Simulation summary

## hexagonal Nb2CN (#187)
PBEsol results
cell volume V: 43.83 Å³
number of formula units Z: 1

## monoclinic BaLaON (#9)
r²SCAN+rVV10 results
cell volume V: 319.4 Å³
number of formula units Z: 4

## tetragonal ScV2Al4 (#139)
WC results
cell volume V: 219.3 Å³
number of atoms in the cell: 14
volume per atom: 15.66 Å³

## Ga2AlN2Sb (P3m1)
MACE-MPA-0 (machine-learned potential) results
cell volume V: 99.14 Å³
number of atoms in the cell: 6